Simulation summary

When CuNiHf [Cmcm, #63] is calculated with DFT (r2SCAN), the N(EF) is 0.46 per eV per atom. We ran DFT (r2SCAN) on La2Pd6AlB [R-3m] and found that its N(EF) is 0.35 per eV per atom. We ran DFT (r2SCAN) on CrTiGe [I4/mmm, #139] and found that its N(EF) is 0.51 per eV per atom. When Ni2La5Te [I4/mcm, #140] is calculated with DFT (r2SCAN), the N(EF) is 0.90 per eV per atom. We ran DFT (r2SCAN) on Au2Pd2Mg [C2/m, #12] and found that its N(EF) is 0.31 per eV per atom. When In3Hf2Sc3 [Immm, #71] is calculated with DFT (r2SCAN), the N(EF) is 0.62 per eV per atom. When Au2Pt2La5 [Cmce, #64] is calculated with DFT (r2SCAN), the N(EF) is 0.95 per eV per atom. When Y5Fe2Ag [I4/mcm] is calculated with DFT (r2SCAN), the N(EF) is 0.73 per eV per atom. We ran DFT (r2SCAN) on IrRh2Se6 [C2/m, #12] and found that its N(EF) is 0.20 per eV per atom. We ran DFT (r2SCAN) on YZn12 [I4/mmm] and found that its N(EF) is 0.18 per eV per atom. We ran DFT (r2SCAN) on Zr2Ta4In3C3 [C2/c] and found that its N(EF) is 0.29 per eV per atom. We ran DFT (r2SCAN) on Ni3Al2 [Fdd2] and found that its N(EF) is 0.51 per eV per atom. When Au2Pd2Sr3Si4 [Immm, #71] is calculated with DFT (r2SCAN), the N(EF) is 0.48 per eV per atom. When ordered NiGe0.25Si0.75 [P2_1/m, #11] is calculated with DFT (r2SCAN), the N(EF) is 0.26 per eV per atom. We ran DFT (r2SCAN) on YScAu [P-62m] and found that its N(EF) is 0.54 per eV per atom. We ran DFT (r2SCAN) on Y3CoIn3Si2 [P-62m] and found that its N(EF) is 0.22 per eV per atom. When InCo4La7Ge12 [P4/m, #83] is calculated with DFT (r2SCAN), the N(EF) is 0.41 per eV per atom. When GaNbIr2 [I4/mmm, #139] is calculated with DFT (r2SCAN), the N(EF) is 0.23 per eV per atom. When lanthanum (La) [P6/mmm, #191] is calculated with DFT (r2SCAN), the N(EF) is 1.40 per eV per atom. When Ir5NiLa8 [I-4, #82] is calculated with DFT (r2SCAN), the N(EF) is 0.52 per eV per atom. We ran DFT (r2SCAN) on uranium sesquinitride (U2N3) [P-3m1, #164] and found that its N(EF) is 0.35 per eV per atom. We ran DFT (r2SCAN) on Ag2Pt15La2 [R-3m, #166] and found that its N(EF) is 0.69 per eV per atom. When Mn2FeAs2 [Ibam] is calculated with DFT (r2SCAN), the N(EF) is 0.21 per eV per atom. When Ca4Ag2Au [R-3m] is calculated with DFT (r2SCAN), the N(EF) is 0.92 per eV per atom. We ran DFT (r2SCAN) on AuCuRh2Mg4 [R-3m, #166] and found that its N(EF) is 0.43 per eV per atom. We ran DFT (r2SCAN) on In2Pd2Y [P4/nmm, #129] and found that its N(EF) is 0.52 per eV per atom. We ran DFT (r2SCAN) on GaAu2Sr [R-3m, #166] and found that its N(EF) is 0.40 per eV per atom. When AlNi9Mn2 [P4/mmm, #123] is calculated with DFT (r2SCAN), the N(EF) is 0.52 per eV per atom. We ran DFT (r2SCAN) on GaAuMgSc [F-43m, #216] and found that its N(EF) is 0.29 per eV per atom. When Au3CuPd12 [P4/mmm, #123] is calculated with DFT (r2SCAN), the N(EF) is 1.07 per eV per atom. We ran DFT (r2SCAN) on Ga5Cu2Y [Immm, #71] and found that its N(EF) is 0.24 per eV per atom. When Nb3V8Pt [R3m] is calculated with DFT (r2SCAN), the N(EF) is 0.93 per eV per atom.